Calculated properties

Formula; Symmetry; Theory; Remark; Result
PbGe2C; P-6m2, #187; DFT-r2SCAN; -; "cell volume 168.7 Å³; number of atoms in the cell 8; volume per atom 21.08 Å³"
Nb2Fe4ZnSn; R-3m, #166; DFT-r2SCAN; -; "unit cell volume (hexagonal axes) 344.9 Å³; number of formula units Z 3"
La2Bi4O9; C2, #5; DFT-r2SCAN; -; conventional cell volume (30 atoms) 504.9 Å³
Sr2ScRuO6; Fm-3m; MACE-MPA-0 (machine-learned potential); not the ground state; "volume of the conventional unit cell 526.0 Å³; number of formula units Z 4"
TiS; P-6m2, #187; LAK; -; "unit cell volume 30.60 Å³; number of atoms in the cell 2; volume per atom 15.30 Å³"
ilmenite-type MgGeO3; R-3; DFT-PBE; doubtful: the cell isn't fully relaxed; "cell volume (hexagonal axes) 309.6 Å³; number of formula units Z 6; volume per atom 10.32 Å³"
Mg3ZrTi2N6; C2/m, #12; DFT-HSE06; -; "conventional cell volume (Z = 2) 246.3 Å³; volume per atom 10.26 Å³"
Rb3Sc3PaTe8; R-3m, #166; r2SCAN+rVV10; -; "cell volume V (hexagonal axes) 1628 Å³; number of formula units Z 3; volume per atom 36.18 Å³"
AlGa3N4; Pmm2, #25; DFT-r2SCAN; -; "conventional cell volume 89.04 Å³; number of formula units Z 1"
Al3As2Sb; Imm2, #44; rev-vdW-DF2; -; "unit-cell volume (Z = 2) 307.2 Å³; volume per atom 25.60 Å³"
Pb2ZrNbO6; P4mm, #99; DFT-r2SCAN; -; "cell volume V 142.2 Å³; number of formula units Z 1"
Be5Sc; P6/mmm, #191; HISS; -; volume of the unit cell (6 atoms) 62.07 Å³
BiSF; P63mc; DFT-r2SCAN; -; cell volume V (6 atoms) 130.6 Å³
Mg2Pd8Pt3; P-1, #2; DFT-r2SCAN; -; "cell volume V 196.6 Å³; number of atoms in the cell 13; volume per atom 15.12 Å³"
CsGd2Ag3Te5; Cmcm, #63; PBE+U; -; "unit cell volume 1427 Å³; number of formula units Z 4"
elpasolite Rb2NaScF6; -; DFT-r2SCAN; -; "conventional cell volume (40 atoms) 629.2 Å³; volume per atom 15.73 Å³"
Ba(AsF3)(AsF6)2; P212121, #19; DFT-r2SCAN; -; "conventional cell volume 1211 Å³; number of atoms in the cell 76; volume per atom 15.94 Å³"
LaMnSiN; P4/nmm; DFT-PBEsol; -; "unit-cell volume 121.7 Å³; number of formula units Z 2"
Na2CoP; P4/nmm, #129; DFT-r2SCAN; -; "unit-cell volume 178.9 Å³; number of formula units Z 2"
AgCuAuSn; F-43m, #216; PET-OMat-S (machine-learned potential); -; "unit cell volume (16 atoms) 290.2 Å³; volume per atom 18.14 Å³"
CaZnC2O6; R-3, #148; DFT-PBEsol; -; "volume of the unit cell (hexagonal axes) 320.5 Å³; number of formula units Z 3; volume per atom 10.68 Å³"
IrRh3; Pmmm, #47; DFT (LDA); -; "volume of the conventional unit cell 53.51 Å³; number of formula units Z 1; volume per atom 13.38 Å³"
Li5PrZnSb3; R3m, #160; r2SCAN+rVV10; -; unit cell volume (hexagonal axes, 30 atoms) 609.9 Å³
Bi2Sn2Te2S3; P-3m1; r2SCAN+rVV10; -; "unit cell volume (Z = 1) 255.9 Å³; volume per atom 28.43 Å³"
V6CrRu; Pm-3, #200; DFT-r2SCAN; -; "unit cell volume (Z = 1) 105.9 Å³; volume per atom 13.24 Å³"
FeB-type LaSi; Pnma, #62; DFT-PBEsol; -; "cell volume 198.1 Å³; number of formula units Z 4"
RuBe2; P-62m; DFT-r2SCAN; -; unit-cell volume (Z = 3) 94.77 Å³
InAl5Sb6; R3, #146; DFT-r2SCAN; -; unit-cell volume (hexagonal axes, Z = 3) 1094 Å³
MgS; P42/mnm; DFT-r2SCAN; -; "unit-cell volume 188.2 Å³; number of atoms in the cell 8"
D8₈ Mn5Si3; -; revPBE+D3; -; "unit cell volume (16 atoms) 176.2 Å³; volume per atom 11.01 Å³"
Be2TaN3; Cc, #9; DFT-r2SCAN; -; "volume of the unit cell (24 atoms) 231.6 Å³; volume per atom 9.650 Å³"
SrCa(SO4)2; P-1; DFT-HSE06; -; "volume of the conventional unit cell 331.4 Å³; number of atoms in the cell 24; volume per atom 13.81 Å³"